Crystal; Method; Remark; κL,max/κL,min at room temperature from the r²SCAN+U phonon BTE; Lattice thermal conductivity along the least conductive direction at room temperature (BTE, r2SCAN+U) [W m⁻¹ K⁻¹]; κl,avg (300 K, phonon BTE, r2SCAN+U) [W m⁻¹ K⁻¹]; Average κ_lat (r2SCAN+U, 300 K, grain size 50 nm) [W m⁻¹ K⁻¹]
monoclinic Gd₂MoO₆; Boltzmann equation in r2SCAN+U; without scattering by spins; 1.42; 2.32; 2.71; 1.9